r²SCAN+rVV10 with HSE06 band edges predicts that a vertical MoTeS/HfSe$_2$ heterostructure of monolayers has a CBO (MoTeS − HfSe$_2$) of 0.0163 eV.

r²SCAN+rVV10 with HSE06 band edges gives a vertical MoSSe/antimonene heterostructure of monolayers a CBO (MoSSe − antimonene) of -0.224 eV.

r²SCAN+rVV10 with HSE06 band edges predicts that a vertical Cu$_2$WS$_4$/HfSe$_3$ heterostructure of monolayers has a CBO (Cu$_2$WS$_4$ − HfSe$_3$) of 0.761 eV.

r²SCAN+rVV10 with HSE06 band edges gives a vertical HfS$_2$/MoTe$_2$ heterostructure of monolayers a CBO (HfS$_2$ − MoTe$_2$) of -1.04 eV.

r²SCAN+rVV10 with HSE06 band edges gives a vertical WTe$_2$/MoSe$_2$ heterostructure of monolayers a CBO (WTe$_2$ − MoSe$_2$) of 0.171 eV.

r²SCAN+rVV10 with HSE06 band edges predicts that a vertical WTeSe/WS$_2$ heterostructure of monolayers has a CBO (WTeSe − WS$_2$) of -0.100 eV.